{"compound": "Ni4AuRuSi6", "space_group": "Pmm2", "method": "optB88-vdW", "cell volume V (12 atoms) [Å³]": 156.1}
{"compound": "V2OH2F2", "space_group": "C2/c", "method": "r2SCAN", "unit cell volume (28 atoms) [Å³]": 305.4}
{"compound": "MgGa2GeO6", "space_group": "R3", "method": "r2SCAN", "unit cell volume (hexagonal axes, 30 atoms) [Å³]": 289.2}
{"compound": "ZnPd", "space_group": "Pmmn", "method": "SevenNet-l3i5 (machine-learned potential)", "unit cell volume (Z = 2) [Å³]": 60.05, "volume per atom [Å³]": 15.01}
{"compound": "In3ScO6", "space_group": "Pc", "method": "PBE", "unit cell volume (20 atoms) [Å³]": 250.7}
{"compound": "AlFeV2", "space_group": "I4/mmm", "method": "r2SCAN", "conventional cell volume [Å³]": 211.2, "number of formula units Z": 4}
{"compound": "bismuth indate (BiInO3)", "space_group": "R3c", "method": "PBEsol", "unit-cell volume (hexagonal axes, 30 atoms) [Å³]": 430.5}
{"compound": "Ga2InBAs4", "space_group": "Pm", "method": "PBEsol", "unit-cell volume [Å³]": 171.8, "number of formula units Z": 1}
{"compound": "Hf2ZrSe4Te2", "space_group": "P3m1", "method": "optB88-vdW", "unit cell volume (Z = 1) [Å³]": 249.6}
{"compound": "SnCu4Mg3", "space_group": "I4/mmm", "method": "SOGGA", "unit-cell volume [Å³]": 243.3, "number of formula units Z": 2}
{"compound": "Sr6PdSb2", "space_group": "P-62m", "method": "r2SCAN+rVV10", "unit cell volume [Å³]": 319.3, "number of formula units Z": 1, "volume per atom [Å³]": 35.48}
{"compound": "AlB2N3", "space_group": "Fmm2", "method": "LDA", "cell volume V (Z = 4) [Å³]": 232.0}
{"compound": "beta-cobalt aluminide", "method": "MS-PBEl", "cell volume [Å³]": 22.73, "number of atoms in the cell": 2}
{"compound": "Bi7Sn2In12", "space_group": "P-6", "method": "r2SCAN+rVV10", "unit-cell volume [Å³]": 605.4, "number of formula units Z": 1, "volume per atom [Å³]": 28.83}
{"compound": "SnGaAg4Cu2", "space_group": "Amm2", "method": "r2SCAN", "unit cell volume (Z = 2) [Å³]": 262.0}
{"compound": "rock-salt silver fluoride", "method": "r2SCAN+D4", "volume of the conventional unit cell (8 atoms) [Å³]": 117.7}
{"compound": "Bi2PbTe2Se2", "space_group": "P2/m", "method": "rev-vdW-DF2", "volume of the unit cell (Z = 2) [Å³]": 448.5}
{"compound": "γ''-Ni3Nb", "space_group": "I4/mmm", "method": "SevenNet-l3i5 (machine-learned potential)", "unit cell volume (Z = 2) [Å³]": 99.36, "volume per atom [Å³]": 12.42}
{"compound": "SnGeSe2", "space_group": "Cmc21", "method": "optB88-vdW", "conventional cell volume [Å³]": 436.4, "number of formula units Z": 4}
{"compound": "selenium monosulfide (SeS)", "space_group": "P1", "method": "HSE06+D3", "cell volume (Z = 3) [Å³]": 173.9}
{"compound": "TiNbMoSi6", "space_group": "P2", "method": "MACE-MPA-0 (machine-learned potential)", "unit cell volume [Å³]": 126.7, "number of atoms in the cell": 9}
{"compound": "Ta10MgBa4O30", "space_group": "Imm2", "method": "HSE06", "unit-cell volume (Z = 2) [Å³]": 1207}
{"compound": "TlKSe2", "space_group": "I4/mcm", "method": "HSE06", "unit cell volume (Z = 4) [Å³]": 481.1}
{"compound": "PbTiH4", "space_group": "R-3m", "method": "vdW-DF-cx", "volume of the conventional unit cell (hexagonal axes, Z = 3) [Å³]": 195.4, "volume per atom [Å³]": 10.85}
{"compound": "RuMg2H6", "space_group": "C2/m", "method": "r2SCAN", "unit cell volume (18 atoms) [Å³]": 145.3}
{"compound": "Al4Be2Pt5Lu3", "space_group": "Immm", "method": "r2SCAN", "conventional cell volume (28 atoms) [Å³]": 452.2, "volume per atom [Å³]": 16.15}
{"compound": "GeSbAs2", "space_group": "Cm", "method": "PET-OMAD-S (machine-learned potential)", "cell volume (Z = 2) [Å³]": 179.1}
{"compound": "aluminum hydride (AlH3)", "space_group": "R-3c", "method": "r2SCAN", "conventional cell volume (hexagonal axes) [Å³]": 198.5, "number of atoms in the cell": 24, "volume per atom [Å³]": 8.271}
{"compound": "MgBa2H6", "space_group": "P-3m1", "method": "PBEsol", "unit cell volume (9 atoms) [Å³]": 122.5}
{"compound": "Sn3Te2Se", "space_group": "Pnma", "method": "r2SCAN+rVV10", "unit cell volume (24 atoms) [Å³]": 734.9}
{"compound": "Pd3Rb2Se4", "space_group": "Fmmm", "method": "r2SCAN", "unit cell volume (36 atoms) [Å³]": 988.0, "volume per atom [Å³]": 27.44}
{"compound": "Re2AuNaO8", "space_group": "I-4", "method": "PET-MAD-S 1.6 (machine-learned potential)", "volume of the conventional unit cell (Z = 2) [Å³]": 337.6}